When tetragonal sodium copper carbide (NaCuC₂) (P4/mmm, #123) is calculated with r2SCAN, the highest phonon frequency is 1998 cm-1, the mean phonon frequency is 400 cm-1, the Debye temperature of the mean phonon frequency is 767 K, the widest phonon gap is 1309 cm-1, the zero point energy is 74.4 meV/atom and the isochoric specific heat at 298 K is 0.706 J/(g K).